Computed values

* Ba2GaSi [Amm2]: r²SCAN mean Bader charge (Ba) 1.12 e, mean Bader charge (Ga) -0.87 e, mean Bader charge (Si) -1.37 e
* monoclinic C12H16Te2 [P2_1]: r2SCAN+rVV10 mean Bader charge (H) 0.02 e, mean Bader charge (Te) 0.68 e
* orthorhombic Zr4SiN2 [Cmcm]: r²SCAN mean Bader charge (Zr) 1.46 e, mean Bader charge (Si) -1.94 e, mean Bader charge (N) -1.95 e
* double perovskite LiSm2OsO6: r²SCAN mean Bader charge (Li) 0.90 e, mean Bader charge (Sm) 2.21 e, mean Bader charge (Os) 2.25 e, mean Bader charge (O) -1.26 e
* orthorhombic Ca5MgPd6 [Immm]: r²SCAN mean Bader charge (Ca) 1.33 e, mean Bader charge (Mg) 1.55 e, mean Bader charge (Pd) -1.36 e
* orthorhombic SrScCmO4 [Cmc2_1]: r²SCAN mean Bader charge (Sr) 1.58 e, mean Bader charge (Sc) 2.04 e, mean Bader charge (Cm) 2.05 e, mean Bader charge (O) -1.42 e
* C2H8Cl3CuN [P-1]: r2SCAN+rVV10 mean Bader charge (N) -1.11 e, mean Bader charge (H) 0.18 e, mean Bader charge (Cu) 0.99 e, mean Bader charge (C) 0.26 e, mean Bader charge (Cl) -0.60 e
* orthorhombic Bi2MoSbO8 [Cmmm]: r2SCAN+U mean Bader charge (Bi) 2.04 e, mean Bader charge (Mo) 2.64 e, mean Bader charge (Sb) 3.00 e, mean Bader charge (O) -1.22 e
* ScAlB3 [Cmcm]: r²SCAN mean Bader charge (Sc) 1.54 e, mean Bader charge (Al) 2.18 e, mean Bader charge (B) -1.24 e
* tetragonal MgZrZn2 [P4/mmm]: r²SCAN mean Bader charge (Mg) 1.51 e, mean Bader charge (Zr) 1.17 e, mean Bader charge (Zn) -1.34 e
* tetragonal Y2AuIn [P4/mmm]: r²SCAN mean Bader charge (Y) 1.61 e, mean Bader charge (Au) -1.82 e, mean Bader charge (In) -1.39 e
* Sr2RhAuC [P4/mmm]: r²SCAN mean Bader charge (Sr) 1.42 e, mean Bader charge (Rh) -0.49 e, mean Bader charge (Au) -1.12 e, mean Bader charge (C) -1.23 e